Au₂PtY₅ (space group Pbam) by r²SCAN -> interband ε2 (3 eV) 7.2, interband ε2 (5 eV) 8.2
TaLaSr₂O₆ (space group R3̄), lattice parameters set to Ba₂LaTaO₆ values by HSE -> calculated smallest direct gap 5.410 eV, shear modulus (Hill average) 54.02 GPa, Young's modulus (Hill average) 137.3 GPa, elastic constant C11 185.8 GPa, elastic constant C12 73.21 GPa, elastic constant C13 51.53 GPa
Ba₂TeO₅ (space group C2) by r²SCAN -> electron Frohlich coupling 2.99, electron polaron binding 134 meV, electron polaron mass 1.1 m_e, hole Frohlich coupling 7.86, mean longitudinal polar phonon 43 meV
MgZrAu2Ga2 (space group P-6m2) by r²SCAN -> states at the Fermi level 0.25 per eV per atom
Sr3CaO4 (space group Cmmm) by HSE -> calculated least direct gap 4.84 eV, calculated band gap with spin-orbit coupling 4.79 eV
CaCuO2 (space group P4/mmm) by r²SCAN -> vibrational free energy (50 K) 54 meV/atom, vibrational free energy (100 K) 53 meV/atom, vibrational free energy (200 K) 43 meV/atom, vibrational free energy (298 K) 25 meV/atom, vibrational free energy (600 K) -69 meV/atom, vibrational free energy (1000 K) -252 meV/atom
chromatite (calcium chromate), As_Cr defect, defect formation energy minimized over growth conditions by r2SCAN with HSE06 band edges (remark: further charges may be stable) -> formation energy with Fermi level in mid gap 1.50 eV
Bi2(SeO3)3 (space group P21/c) by r²SCAN -> electronic permittivity 4.18, ionic permittivity 16.1, refractive index 2.05, birefringence 0.055, reflectance below the gap 0.118, electronic polarisability 26.9 Å³ per formula unit
Al₇ZnSc₃Ge (space group Cmcm) by phonons alone in r2SCAN, at 300 K -> mean free path of electrons at 300 K in r2SCAN 10.3 nm
C16H14Cl2CuN4S2 (space group P21/c) by r2SCAN+rVV10 -> electron density of states mass 12 m_e, effective density of conduction states at 300 K 1.1e+21 per cm³, distance to the next conduction band of its spin 0.00 eV, distance to the conduction bottom of the other spin 1.31 eV, hole mass 16 m_e, hole density of states mass 4.8 m_e
MgBiBa₂O₆ (space group Fm3̄m) by r²SCAN -> formation energy -2.18 eV/atom
PtCu3 (space group C2/m), on the lattice of PtAu3 by HSE -> lowest optical phonon at the zone centre (negative if imaginary) 42.01 cm⁻¹
MnCuAl2 (space group P4/mmm) by r²SCAN -> shear modulus 66 GPa
BiYCa₂O₆ (space group R3) by r²SCAN (remark: signs depend on the cell's orientation) -> ions' part of the Pockels coefficient (r33) 1.34 pm/V, ions' part of the Pockels coefficient (r22) -0.74 pm/V, ions' part of the Pockels coefficient (r13) -1.46 pm/V, ions' part of the Pockels coefficient (r51) -0.40 pm/V, ions' part of the Pockels coefficient (r11) 0.02 pm/V, ions' part of the Pockels coefficient (r41) 0.23 pm/V
LiBC₄As₄ (space group P4̄3m) by GGA-PBEsol -> formation energy 1.18 eV/atom
IrCoRhV (space group Pmmm), +0.8% isotropic strain within the (001) plane by GGA-PBEsol -> calculated band gap 0.00 eV
Ga₂Au₂ZrCa (space group P6̄m2) by r²SCAN -> absorption of a small sphere in water (400 to 700 nm) 12 μm²/μm³, absorption of a small sphere in water (700 to 1350 nm) 4.3 μm²/μm³
ZnInON (space group Pca21) by HSE -> calculated band gap 1.34 eV
Al₃YN₄ (space group Cm) by r²SCAN -> largest shear thickness coupling k2 22.2 %, largest clamped film e31f 1.63 C/m², largest harvesting figure 24.3 GPa
LiAcNH (space group P4/nmm) by r²SCAN -> bulk modulus 70 GPa
ThRb₂F₆ (space group P6̄2m), La_Th defect by r2SCAN with HSE06 band edges -> emission width at 300 K (electron capture at charge 0) 0.79 eV
TiSrTeO₆ (space group P312) by r²SCAN -> vibrational free energy (50 K) 70 meV/atom, vibrational free energy (100 K) 69 meV/atom, vibrational free energy (200 K) 60 meV/atom, vibrational free energy (298 K) 43 meV/atom, vibrational free energy (600 K) -41 meV/atom, vibrational free energy (1000 K) -208 meV/atom
SnHgAg₂TeS₃ (space group Cm) by r2SCAN+rVV10 -> electron density of states mass 0.068 m_e, effective density of conduction states at 300 K 4.4e+17 per cm³, distance to the next conduction band 2.08 eV, hole mass 0.68 m_e, hole density of states mass 2.7 m_e, effective density of valence states at 300 K 1.1e+20 per cm³
BiCaKCl₆ (space group P2₁) by HSE -> net magnetic moment 0.00 μB/atom